Calculated properties

crystal & symmetry & method & relative contribution of polar optical phonons to hole scattering in the pure crystal at 600 K [%] & AMSET p-type PF_best/PF_worst at 600 K and the optimal doping for the best axis & p-type PF_max (AMSET, best axis, 600 K) [μW/(cm K²)] & AMSET-predicted p-type electrical conductivity at a carrier density of 10¹⁹ cm⁻³ and T = 600 K [S/cm] & AMSET-calculated mobility at 600 K for a hole concentration of 10¹⁹ cm⁻³ [cm² V⁻¹ s⁻¹] \\
\hline
10H-silicon carbide & P3m1 & AMSET without the carriers' screening of phonons (r²SCAN's bands fitted to HSE06's, with spin-orbit coupling) & 78 & 3.7 & 24.0 & 24 & 15 \\